Calculated properties

Compound, Symmetry, Functional, Net magnetic moment [μB/atom]
TaMgS3, "Cmcm, No. 63", PBE, 0.00